- Mo4Rh3Pt2 in C2/m: r²SCAN computed E_gap 0.00 eV
- ScInSb2Se6 in Pm: mBJ computed E_gap 0.45 eV
- Na4BaO3 in Cc: HSE computed E_gap 3.00 eV
- chalcopyrite CuBSe2, (001) in-plane biaxial strain of +0.5%: HSE computed E_gap 2.38 eV
- anatase-type TaNO, (001) in-plane biaxial strain of +1.5%: LDA computed E_gap 1.31 eV; vs measured: unstrained TaNO (P21/c): band gap = 2.5 eV
- Mg2Ag7Sn2Sb in Cmmm: HSE computed E_gap 0.00 eV
- ScInAl2N4 in R-3m, at 5 GPa: DD-RSH-CAM computed E_gap 3.08 eV
- SbSiAs4Te3 in P-3: DD-r2SCANH with spin-orbit coupling computed E_gap 1.16 eV
- W2RuNi, (100)-oriented slab, ~8 Å thick ({110} of the parent tetragonal lattice), outermost Ni replaced by Ir: HISS computed E_gap 0.00 eV
- CaMg(HAsO4)2·2H2O in P-1: HSE computed E_gap 6.16 eV
- NaAgSc2O4 in P2/m: HSE computed E_gap 3.70 eV
- Zr2ON2 in P1: r²SCAN computed E_gap 2.05 eV